Calculated properties

At the r2SCAN+rVV10 level, NpSnCl6 (space group R-3) shows a site-projected magnetic moment of Np of 2.88 Bohr magnetons.

According to r2SCAN+rVV10, C30H24MnN4O8 (space group P-1) has a site-projected magnetic moment of Mn of 4.20 Bohr magnetons.

According to r2SCAN+U+rVV10, I8 Na6 Ti1 (space group R-3m) has a site-projected magnetic moment of Ti of 1.74 Bohr magnetons.

At the r²SCAN level, K4 Mo1 Np3 O12 (space group Im-3m) shows a site-projected magnetic moment of Mo of 0.03 Bohr magnetons.

At the r2SCAN+rVV10 level, Te3 Ti1 Zr1 (space group Cmc2₁) shows a site-projected magnetic moment of Zr of 0.27 Bohr magnetons and a site-projected magnetic moment of Ti of 1.18 Bohr magnetons.

According to r2SCAN+U, F6 Fr1 U1 (space group R-3) has a site-projected magnetic moment of U of 0.88 Bohr magnetons.

At the r2SCAN+rVV10 level, Cr1 Se4 V1 (space group P-6m2) shows a site-projected magnetic moment of V of 1.04 Bohr magnetons.

At the r2SCAN+rVV10 level, Ce2 K3 S6 V1 (space group C2/m) shows a site-projected magnetic moment of Ce of 0.69 Bohr magnetons and a site-projected magnetic moment of V of 2.30 Bohr magnetons.

According to r2SCAN+U, Cr3 Cs2 F12 Li1 (space group R-3m) has a site-projected magnetic moment of Cr of 2.37 Bohr magnetons.

According to r2SCAN+rVV10, Cr1 Cs2 Li1 S4 (space group Fddd) has a site-projected magnetic moment of Cr of 1.09 Bohr magnetons and a site-projected magnetic moment of S of -0.04 Bohr magnetons.

At the r²SCAN level, Cs3EuF6 (space group R-3m) shows a site-projected magnetic moment of Eu of 5.88 Bohr magnetons.

According to r²SCAN, AlMo4Se8 (space group F-43m) has a site-projected magnetic moment of Mo of 0.19 Bohr magnetons.

According to r²SCAN, V2Co21B6 (space group Fm-3m) has a site-projected magnetic moment of V of -0.80 Bohr magnetons and a site-projected magnetic moment of B of -0.08 Bohr magnetons.

At the r²SCAN level, La3BeVS7 (space group P63) shows a site-projected magnetic moment of V of 1.71 Bohr magnetons.

At the r²SCAN level, Co1 Rh5 Sc6 (space group Cmmm) shows a site-projected magnetic moment of Co of 1.32 Bohr magnetons.

At the r²SCAN level, Nb4 Ta1 V1 (space group P-3m1) shows a site-projected magnetic moment of Ta of 0.18 Bohr magnetons and a site-projected magnetic moment of V of 1.64 Bohr magnetons.